Computed values

We ran DFT (r2SCAN) on Ti4Al5 [I4/mmm] and found that its net moment per formula unit is 0.00 μB.
When Ni14FeSi [P4/mmm] is calculated with DFT (r2SCAN), the total spin moment is 11.69 μB per formula unit.
We ran r²SCANh on Lu2Sr2O5 [Cmcm] and found that its total spin moment is 0.00 μB/formula unit.
We ran hybrid DFT (HSE06) on Gd2Ge2O7 [C2/m] (remark: other calculations of this phase find no net moment) and found that its total magnetic moment is 14.00 μB per formula unit.
When orthorhombic EuF3 is calculated with vdW-DF2, the net magnetic moment is 6.0 μB per formula unit.
We ran DFT (r2SCAN) on L10 IrNb and found that its net magnetic moment is 0.00 μB/formula unit.
When Sn6Zn3Ca2 [Cmcm] is calculated with DFT (r2SCAN), the net moment per formula unit is 0.00 μB.
When PdS [P42/mmc] is calculated with DFT (r2SCAN), the total magnetic moment is 0.00 μB per formula unit.
We ran r²SCAN+rVV10 on CrHg3O6 [R3m] and found that its net moment is 0.00 μB per formula unit.
When VCaSrO4 [I4mm] is calculated with hybrid DFT (HSE06) (remark: other calculations of this phase find no net moment), the total magnetic moment per formula unit is 1.00 μB.
When Y2ScO3(OH)Se [R-3m] is calculated with r²SCAN+rVV10, the magnetic moment is 0.00 μB per formula unit.
When CaSiF6 [R-3] is calculated with PBE0, the net magnetic moment is 0.00 μB/formula unit.
When Co2Mn3 [C2/m] is calculated with DFT (PBEsol) (remark: not the ground state; doubtful), the magnetic moment is 0.23 μB/formula unit.
When Ba2KClF4 [P4/mmm] is calculated with DFT (r2SCAN), the total spin moment is 0.00 μB per formula unit.
When Hf4AlC2 [Cmcm] is calculated with DFT (r2SCAN), the net moment per formula unit is 0.00 μB.
We ran r²SCAN+rVV10 on Eu2IBrF2 [P4/nmm] (remark: the magnetic order is undecided) and found that its magnetic moment is 0.00 μB per formula unit.